Formula & Space group & System & Theory & Mean screening shift of Pt 4f7/2 [eV] \\
\hline
PtThP & P$\bar{6}$m2, no. 187 & element: Pt & DFT (r2SCAN) & 0.74 \\